formula & symmetry & theory & remark & result \\
\hline
GeGaSbSe & P3m1, #156 & PBEsol+D3(BJ) & doubtful: it relaxed to a cell whose proportions differ from the given one's by over 8% & conventional cell volume 99.48 Å³; number of atoms in the cell 4 \\
Ba2CaAs2 & Ibam, #72 & GGA-PBE & - & unit cell volume (Z = 4) 723.0 Å³; volume per atom 36.15 Å³ \\